crystal & symmetry & theory & result \\
\hline
Fm-3m Ag (100) grown on Pm-3m UO$_3$ (100) & - & r2SCAN+rVV10 & minimum distance across the interface d$_{min}$ 2.41 angstrom; dipole-induced potential shift at the interface -1.06 eV \\
CaMg4Rh & Pmma & r²SCAN & B$_0$ 43 GPa \\